| crystal | space group | case | method | remark | result |
|---|---|---|---|---|---|
| Sc2RuIn | P4/mmm | - | r²SCAN | - | absolute value of eQV_zz/h at the ruthenium nucleus 68.3 MHz; highest Ru NQR frequency 20.5 MHz; V_zz at the In nucleus -1.75 ×10²¹ V/m²; In-site field-gradient asymmetry parameter 0.00; absolute value of eQV_zz/h at the indium nucleus 32.7 MHz; highest In NQR frequency 5.45 MHz |
| tetragonal calcium cobalt silicide (CaCo2Si2) | I4/mmm, tetragonal | (101) facet, terminated by half a plane of Ca, with Co beneath | r²SCAN | - | work function 2.8 eV |
| tetragonal magnesium cadmium zinc oxide (Mg2CdZnO4) | I-42m, tetragonal | zinc vacancy defect (Vac(Zn)) | r2SCAN with HSE06 band edges | further charges may be stable | zero-phonon line energy E_ZPL for capture of an electron by the defect with charge -1 0.73 eV; relaxation energy for electron capture in charge state -1 0.74 eV; ⟨ħω⟩ (e⁻ capture, initial q = -1) 54 meV; lower-bound Huang-Rhys factor for capture of an electron by the defect with charge -1 13.7; classical electron capture barrier ΔE_b (initial charge -1) 0.00 eV |
| Ag2HgGeS4 | I-42m | (001) surface, ending in half a plane of Ag over 2 S | r²SCAN | - | outward relaxation of surface Ag atoms relative to the slab center -1.16 Å |